Calculated properties

RhIr2Zn (C2/m) / r²SCAN / interband ε2 (0.5 eV): 127 / interband ε2 (0.75 eV): 92 / interband ε2 (1 eV): 65 / interband ε2 (1.25 eV): 58 / interband ε2 (1.5 eV): 50 / interband ε2 (2 eV): 29
ordered GaP0.6Sb0.4 (I-4m2, #119) / r²SCAN / hole mass (harmonic mean over directions): 0.157 m_e
Mg2ZnHgSe4 (Cm, #8), -2% uniaxial strain parallel to [100] / HSE / computed smallest direct gap: 2.045 eV / energy relative to the unstrained cell: 2.190 meV/atom / uniaxial stress, positive in tension: -1.313 GPa
Ni / BEEF-vdW / bulk modulus: 182 GPa [experimental value: bulk modulus 183 GPa (isothermal)]
Ti5NbCo4 (P4/mmm), (110) surface, 4.2 Å film / GGA-PBEsol / density of states within about 0.2 eV of the Fermi level: 1.041 states/eV per atom / largest spin moment on one atom: 0.000 μB
VNi12Sb3 (P4/mmm, #123) / r²SCAN / site moments (V): 0.21 μB
Sr2InGa2 (C2/m, #12) / r²SCAN / colour CIELAB (L*): 79 / colour CIELAB (a*): 0.00 / colour CIELAB (b*): -2 / colour CIELAB (C*): 2
NdRu2B2(010) (Fddd, #70) / r²SCAN / work function: 4.0 eV
TiSi2 contact on SiGe(001) / r²SCAN with HSE06 band edges / electron barrier: 0.60 eV / hole barrier: 0.44 eV
Ba2MgBiSb (Cmc21, #36) / r²SCAN and r²SCAN+rVV10 / highest polar longitudinal frequency: 236 cm-1
Cu2MnCl4 (I-42m, #121) / HSE / volume: 24 Å³ per atom
Fe3Si(210) (Pm-3n, #223) / r²SCAN / surface energy: 2.2 J/m²
MnNi3 (P63/mmc) / GGA-PBEsol / largest atomic moment: 2.84 μB / magnetisation: 1.21 T / size of the spin polarisation at Fermi level: 13 % / lead of parallel spins over the best other order: 22 meV per magnetic atom [experimental value: MnNi3 (L1_2, Pm-3m): saturation magnetisation 1 T; MnNi3 (Pm-3m): ordered moment 3.18 μB (powder, for Mn, ordered, W = 0.905, neutron diffraction)]
Na2CuH3 (Cmce, #64) / r²SCAN / hole mass (along a): 0.46 m_e / hole mass (along c): 2.6 m_e / hole mass (along b): 5.2 m_e
Ca2YPt9 (R-3m) / r²SCAN / field gradient Vzz (Ca): 0.15 ×10²¹ V/m² / field gradient's asymmetry (Ca): 0.00 / quadrupole coupling size (Ca): 0.153 MHz / highest NQR line (Ca): 0.033 MHz / field gradient Vzz (Y): 10.6 ×10²¹ V/m² / field gradient's asymmetry (Y): 0.00
chalcopyrite BeSnP2 / r²SCAN+rVV10 / density: 4.00 g/cm³ / energy above competing phases: 0 meV/atom / cohesive energy: 3.91 eV/atom
LaAg4Zn8 (I4/mmm, #139) / r²SCAN / mean Bader basin volume (La): 22.9 Å³ / mean Bader basin volume (Ag): 18.7 Å³ / mean Bader basin volume (Zn): 15.9 Å³
zeta′-Au5Sn / r²SCAN / plasma frequency: 6.62 eV / rms Fermi velocity: 10.6 ×10⁵ m/s / resistivity times mean free path: 12.3 ×10⁻¹⁶ Ω m² / lowest plasma frequency: 6.01 eV / highest plasma frequency: 6.90 eV / resistivity times mean free path along best axis: 11.2 ×10⁻¹⁶ Ω m²
Rb3Ag2Br7 (I4/mmm, #139) / r²SCAN+rVV10 / plasma frequency: 2.38 eV / rms Fermi velocity: 6.26 ×10⁵ m/s / resistivity times mean free path: 54.6 ×10⁻¹⁶ Ω m² / lowest plasma frequency: 0.29 eV / highest plasma frequency: 2.91 eV / resistivity times mean free path along best axis: 36.6 ×10⁻¹⁶ Ω m²
In6P3AsSb2 (P3m1, #156), +1% uniaxial strain parallel to [0001] / OFR2 / energy relative to the unstrained cell: 1.228 meV/atom / uniaxial stress, positive in tension: 0.896 GPa
Ti4CN (P21/c, #14) / r²SCAN / coherence length without defects: 2007 nm / London penetration depth without defects in r2SCAN: 65 nm / product of λ and the phonons' mean square energy in r2SCAN: 556 meV² / logarithmic mean energy of the phonons that couple in r2SCAN: 32.7 meV
tetragonal AgGaS2(101) with a face-centered cubic Pt(110) overlayer / r²SCAN+rVV10 (remark: this method failed a lab check: work of separation) / work of separation: 2.06 J/m²
Ca3Pt2As3 (Cmcm, #63) / r²SCAN / states at Fermi level with spin-orbit coupling: 0.24 per eV per atom
wurtzite-derived Mg2PN3(100) with an orthorhombic Si2N2O(100) overlayer / r²SCAN+rVV10 / shortest distance across: 1.89 Å
spinel MgTi2S4 (Fd-3m, #227), double counting: fixed, bands: r2scan, kelvin: 600 / r²SCAN+DMFT at 600 K with a fixed double counting / magnetic ions' share of the states at the poorer edge of the gap by DMFT, taken as 0 if there is no gap or a wide band sets it: 0.00 %
LaIrGa6 (P4/mmm, #123) / r²SCAN / computed band gap: 0.0 eV
Cu2CdGeSe2S2 (Fmm2, #42) / r²SCAN / largest shear thickness coupling k2: 1.2 % / largest clamped film e31f: 0.18 C/m² / largest harvesting figure: 0.3 GPa
Na2CdSiSe4 (I-4, #82) / r²SCAN / lowest optical phonon at the zone centre (negative if imaginary): 44.25 cm⁻¹ / mean electronic relative permittivity: 4.589 / long-wavelength refractive index (mean over directions): 2.142 / birefringence (extraordinary less ordinary index): 0.018
ZnBeSe2 (P-4m2, #115) / r²SCAN / strongest infrared line: 423 cm-1 / strongest infrared line's intensity: 875 km/mol / total infrared intensity: 1423 km/mol / highest polar longitudinal frequency: 543 cm-1
SrCaMgP2 (Cmc21, #36) / LDA / mean electron effective mass: 0.32 electron masses
Pt3Te2 (R32, #155) / PET-OMat-S (machine-learned potential) (remark: without LO-TO splitting) / highest zone-center phonon frequency: 168 cm⁻¹
a-SiYOxNy (Si:Y = 59:41, O:N = 92:8) / a learned potential / density: 3.609 g/cm³ / number density: 73.728 atoms/nm³ / mean coordination of the cations: 5.059